First-principles data

Task: estimate the PET-OMat-S (machine-learned potential) result for AlGa4InN6 in Cm.
Answer: conventional cell volume 293.4 Å³ and number of atoms in the cell 24

Q: What does MACE-MPA-0 (machine-learned potential) give for InSc2N3 in Immm?
A: The conventional cell volume (Z = 2) is 142.7 Å³.

Task: estimate the PBEsol result for GeBiInTe4 in I-4m2.
Answer: conventional cell volume 433.1 Å³, number of atoms in the cell 14 and volume per atom 30.93 Å³

Task: estimate the r²SCAN+rVV10 result for LiTlGe2Cl6 in C2/c.
Answer: conventional cell volume (Z = 4) 1094 Å³

Task: estimate the MACE-MPA-0 (machine-learned potential) result for FeBiO3 in R3c (remark: not the ground state).
Answer: conventional cell volume (hexagonal axes, 30 atoms) 394.0 Å³

Task: estimate the PBEsol, at 300 K with vibrations, on the crystal relaxed again in that result for gamma-Ge3N4.
Answer: conventional cell volume (56 atoms) 563.4 Å³

Task: estimate the PET-OMAD-S (machine-learned potential) result for MgPt2Al in P4/mmm.
Answer: conventional cell volume 59.41 Å³, number of atoms in the cell 4 and volume per atom 14.85 Å³

Task: estimate the PET-OMAD-S (machine-learned potential) result for HgAg2GeS2Se2 in Fmm2.
Answer: conventional cell volume (32 atoms) 770.3 Å³ and volume per atom 24.07 Å³

Task: estimate the r²SCAN+U result for AlNiAc2O6 in I4/mmm.
Answer: conventional cell volume (20 atoms) 235.2 Å³

Task: estimate the SevenNet-0 (machine-learned potential) result for BiSbOS2 in Ima2.
Answer: conventional cell volume (Z = 4) 451.8 Å³

Q: What does PBEsol give for Mg4BC in P3m1?
A: The conventional cell volume (Z = 1) is 88.52 Å³ and the volume per atom is 14.75 Å³.

Q: What does PBEsol give for Cd2MgS3 in P-3m1?
A: The conventional cell volume (6 atoms) is 113.7 Å³.

Q: What does r²SCAN+rVV10 give for GaIn2F5 in I4mm?
A: The conventional cell volume is 302.6 Å³ and the number of atoms in the cell is 16.

Q: What does r²SCAN+U give for KNi2TiO7As in R-3?
A: The conventional cell volume (hexagonal axes) is 925.2 Å³ and the number of atoms in the cell is 72.

Q: What does MS2 give for SiSb3 in R-3m?
A: The conventional cell volume (hexagonal axes) is 642.2 Å³ and the number of formula units Z is 6.

Q: What does PBE+D3 give for La5N4P in C2/m?
A: The conventional cell volume is 406.1 Å³, the number of atoms in the cell is 20 and the volume per atom is 20.30 Å³.